Computed values

We ran r²SCAN on Ag2FeSnSe4 (I-42m, no. 121) and found that its cell volume V is 420.2 Å³ and its number of atoms in the cell is 16. We ran rev-vdW-DF2 on Pb3Bi2Se6 (R-3m) and found that its unit cell volume (hexagonal axes, Z = 3) is 994.2 Å³. When marcasite-type RuSb2 is calculated with rev-vdW-DF2, the conventional cell volume (Z = 2) is 129.6 Å³. When CuCrGeO4 (P6_222, no. 180) is calculated with PBE+U, the volume of the conventional unit cell (Z = 3) is 354.1 Å³ and the volume per atom is 16.86 Å³. We ran PET-OMAD-S (machine-learned potential) on Zn4SnPbTe8 (Amm2, no. 38) and found that its volume of the unit cell is 862.9 Å³ and its number of atoms in the cell is 28. When Rh2TeSeBr2 (Cm, no. 8) is calculated with r²SCAN+rVV10, the cell volume V (12 atoms) is 286.8 Å³. We ran r²SCAN on Sr2GaSi (P2_1/m, no. 11) and found that its unit cell volume (Z = 2) is 235.3 Å³ and its volume per atom is 29.41 Å³. We ran r²SCAN+rVV10 on Pb2VO2(SeO3)2Cl (P2_1, no. 4) and found that its unit-cell volume is 431.8 Å³ and its number of formula units Z is 2. When GaIn3As4 (P2/m) is calculated with GGA-PBEsol, the unit-cell volume is 175.0 Å³ and the number of formula units Z is 1. When La5AgS8 (I-4, no. 82) is calculated with r²SCAN, the unit cell volume (28 atoms) is 664.4 Å³ and the volume per atom is 23.73 Å³. When Pb3Hf2SnO9 (P4mm, no. 99) is calculated with GGA-PBEsol, the volume of the conventional unit cell (Z = 1) is 210.0 Å³. When CuAu3 (Pm-3m, no. 221) is calculated with r²SCAN, the unit cell volume (Z = 1) is 64.76 Å³. When BAl3PSb3 (R3m, no. 160) is calculated with PET-OMAD-S (machine-learned potential), the unit-cell volume (hexagonal axes) is 587.5 Å³, the number of formula units Z is 3 and the volume per atom is 24.48 Å³. We ran OFR2 on HfZrPb4 (P-1, no. 2) and found that its volume of the conventional unit cell (12 atoms) is 294.8 Å³ and its volume per atom is 24.57 Å³. We ran r²SCAN on TaW4 (P-1, no. 2) and found that its volume of the conventional unit cell (Z = 1) is 81.18 Å³ and its volume per atom is 16.24 Å³. When K2La2Zr3SnO12 (I4mm, no. 107) is calculated with r²SCAN+D3(BJ)-ATM, the unit cell volume is 553.5 Å³ and the number of formula units Z is 2. When Ca2MgSi2O7 (P-1, no. 2) is calculated with HSE, the conventional cell volume is 287.3 Å³, the number of atoms in the cell is 24 and the volume per atom is 11.97 Å³. We ran MACE-MPA-0 (machine-learned potential) on Fe2P (I4/mcm, no. 140) and found that its unit-cell volume is 129.0 Å³ and its number of formula units Z is 4. We ran HISS on Li2CdSnS4 (I-42m) and found that its cell volume V is 358.1 Å³, its number of formula units Z is 2 and its volume per atom is 22.38 Å³. We ran PET-OMat-S (machine-learned potential) on SrMg2Y (Fm-3m) and found that its unit cell volume (Z = 4) is 503.5 Å³. We ran PBE+D3(BJ) on AgSO3F (C2/m) and found that its conventional cell volume (24 atoms) is 352.2 Å³. When KCa2Mo2O8(OH)·H2O (Cm, no. 8) is calculated with HSE, the unit cell volume (Z = 2) is 519.5 Å³. We ran GGA-PBEsol on Cd4MnS4Se (I-4, no. 82) and found that its cell volume is 487.7 Å³ and its number of atoms in the cell is 20. We ran r²SCAN on TiBi2FeO6 (R-3) and found that its conventional cell volume (hexagonal axes) is 373.5 Å³ and its number of formula units Z is 3. We ran rVV10 on PdSe2Br2Cl4 (P-1, no. 2) and found that its cell volume (9 atoms) is 253.9 Å³ and its volume per atom is 28.21 Å³. When Ge7Si3 (R3m) is calculated with GGA-PBE, the unit-cell volume (hexagonal axes) is 684.1 Å³ and the number of formula units Z is 3. When BaY2IrPt (Pmmn, no. 59) is calculated with r²SCAN+rVV10, the unit cell volume (20 atoms) is 573.2 Å³. When TaNi9Al2 (P4/mmm, no. 123) is calculated with GGA-PBE, the conventional cell volume is 139.1 Å³, the number of atoms in the cell is 12 and the volume per atom is 11.59 Å³. When Ba3Mg2 (P-3m1, no. 164) is calculated with WC, the volume of the conventional unit cell (Z = 1) is 217.1 Å³. We ran GGA-PBEsol on ScTaCo2Bi2 (I-42d, no. 122) and found that its volume of the unit cell is 445.0 Å³ and its number of atoms in the cell is 24. We ran r²SCAN+rVV10 on C14H10Cl2Fe2O4Si (C2/c, no. 15) and found that its cell volume (Z = 4) is 1588 Å³. We ran PET-OMAD-S (machine-learned potential) on YNb2Ge2 (Fmmm, no. 69) and found that its unit cell volume (Z = 4) is 381.7 Å³ and its volume per atom is 19.08 Å³.